crystal & symmetry & system & theory & remark & ΔE$_{sub}$ [eV] \\
\hline
Al$_{2}$PBi & I$\bar{4}$2d & P-site O, 1-in-8 replacement & HSE & doubtful: it includes the strain energy of another functional's geometry & -0.7 \\
TiWNi$_{2}$Si$_{2}$ & P2$_{1}$/m & Ni-site Cu (site 2 of 2), 1-in-8 replacement & HSE & - & 1.1 \\
LaPS & Pnma & P-site Ge, 1-in-8 replacement & PBEsol+D3 & doubtful: it includes the strain energy of another functional's geometry & 0.9 \\
CaPd$_{2}$GeSi & I4mm & Si-site Al, 1-in-5 replacement & PET-OMAD-S (machine-learned potential) & - & 0.3 \\